Calculated properties

trigonal silver dicyanamide (AgC2N3) (shear strain of +6.75% between the [0001] and [11-20] directions) was studied in DFT-r2SCAN, where its relative permittivity ε_r (electronic contribution, averaged over directions) equals 3.621 and its n_∞ (orientational average) equals 1.903.
Fr3Cs2HBr4 in C2/m was studied in DFT-PBEsol, where its relative permittivity ε_r (electronic contribution, averaged over directions) equals 2.829 and its n_∞ (orientational average) equals 1.682.
Cs2TaOBr3Cl2 in Fmm2 was studied in DFT-r2SCAN, where its relative permittivity ε_r (electronic contribution, averaged over directions) equals 2.906 and its n_∞ (orientational average) equals 1.705.
MgZn3Se2Te2 in Amm2 was studied in DFT-PBEsol (remark: doubtful), where its relative permittivity ε_r (electronic contribution, averaged over directions) equals 7.576 and its n_∞ (orientational average) equals 2.752.
Cs2K2HgSb2 in R-3m was studied in DFT-PBEsol (remark: doubtful), where its relative permittivity ε_r (electronic contribution, averaged over directions) equals 5.559 and its n_∞ (orientational average) equals 2.358.
TiSi2C3 in P3m1 was studied in DFT-PBEsol (remark: doubtful), where its relative permittivity ε_r (electronic contribution, averaged over directions) equals 11.50, its directionally averaged lattice thermal conductivity κ_L at 300 K equals 124.2 W/(m K), its in-plane (⊥ c) lattice thermal conductivity at 300 K equals 157.1 W/(m K), its lattice thermal conductivity parallel to c (300 K) equals 58.20 W/(m K), its lattice thermal conductivity (κ_xx + κ_yy + κ_zz)/3 at 300 K with one isotope per element equals 140.8 W/(m K) and its n_∞ (orientational average) equals 3.391.
Within DFT-PBEsol, CsSrH2F in P4/mmm (+3% biaxial (001) strain at constant perpendicular cell length) is found to have a relative permittivity ε_r (electronic contribution, averaged over directions) of 2.959, a n_∞ (orientational average) of 1.720, a birefringence (n_e − n_o) of -0.026 and a lowest q = 0 optical phonon frequency ν_opt (minus sign if imaginary) of 12.20 1/cm.
Within r2SCAN+D4, K2AsOF5 in I4mm is found to have a relative permittivity ε_r (electronic contribution, averaged over directions) of 2.059, a n_∞ (orientational average) of 1.435 and a birefringence (n_e − n_o) of 0.018.
Within DFT-PBEsol, CsRbSi2H4 in P1 is found to have a relative permittivity ε_r (electronic contribution, averaged over directions) of 3.716 and a n_∞ (orientational average) of 1.928.
CaTiF6 in Fm-3m (-1% uniaxial strain along [110]) was studied in N12, where its relative permittivity ε_r (electronic contribution, averaged over directions) equals 2.082 and its n_∞ (orientational average) equals 1.443.
Ba2HfS4 in I4/mmm (under biaxial strain of -0.75% in the (001) plane) was studied in HLE16 (remark: doubtful), where its relative permittivity ε_r (electronic contribution, averaged over directions) equals 5.760 and its n_∞ (orientational average) equals 2.400.
NaH3N3C3O3Cl in R3m (-2.25% biaxial strain in the (0001) plane) was studied in HLE16, where its relative permittivity ε_r (electronic contribution, averaged over directions) equals 2.107, its n_∞ (orientational average) equals 1.452 and its birefringence (n_e − n_o) equals -0.245.
Within DFT-PBEsol, GaAlPAs in Pmm2 (+2.25% biaxial (100) strain at constant perpendicular cell length) (remark: doubtful) is found to have a relative permittivity ε_r (electronic contribution, averaged over directions) of 10.89 and a n_∞ (orientational average) of 3.300.
Within HLE16, KBa2TaO5 in Immm is found to have a relative permittivity ε_r (electronic contribution, averaged over directions) of 3.604 and a n_∞ (orientational average) of 1.899.
CaCd2ZnTe4 in R3m was studied in r2SCAN+D4, where its relative permittivity ε_r (electronic contribution, averaged over directions) equals 6.569 and its n_∞ (orientational average) equals 2.563.
Within DFT-PBEsol, Mg2AuGaS4 in I-42m is found to have a relative permittivity ε_r (electronic contribution, averaged over directions) of 6.328, a n_∞ (orientational average) of 2.516 and a birefringence (n_e − n_o) of -0.176.
Within r2SCAN+D3(BJ)-ATM, triclinic BiTaO4 is found to have a relative permittivity ε_r (electronic contribution, averaged over directions) of 5.578 and a n_∞ (orientational average) of 2.362.
Within DFT-PBEsol, ordered Al0.5In0.5N in P-4m2 (+3% [100] uniaxial strain) (remark: doubtful) is found to have a relative permittivity ε_r (electronic contribution, averaged over directions) of 6.500 and a n_∞ (orientational average) of 2.550.
Within DFT-PBEsol, SrPbHf2O6 in Imm2 is found to have a relative permittivity ε_r (electronic contribution, averaged over directions) of 5.419 and a n_∞ (orientational average) of 2.328.
K2NiF4-type Ca2SiO4 in I4/mmm was studied in PBEsol+D3(BJ), where its relative permittivity ε_r (electronic contribution, averaged over directions) equals 3.796, its n_∞ (orientational average) equals 1.948 and its birefringence (n_e − n_o) equals 0.006. Experimentally, Ca2SiO4 (larnite, P21/c) has a size of the birefringence of 0.023 (at 589 nm). Experimentally, Ca2SiO4 (β (larnite), P21/c) has a refractive index of 1.715 (at 589 nm).
B3As2Sb in Imm2 (+1.2% biaxial strain in the (010) plane) was studied in DFT-PBEsol (remark: doubtful), where its relative permittivity ε_r (electronic contribution, averaged over directions) equals 10.69, its directionally averaged lattice thermal conductivity κ_L at 300 K equals 245.2 W/(m K), its lattice thermal conductivity (κ_xx + κ_yy + κ_zz)/3 at 300 K with one isotope per element equals 296.2 W/(m K) and its n_∞ (orientational average) equals 3.270.
Within EV93, LiZnPO4 in I-4 is found to have a relative permittivity ε_r (electronic contribution, averaged over directions) of 2.595, a n_∞ (orientational average) of 1.611 and a birefringence (n_e − n_o) of 0.018.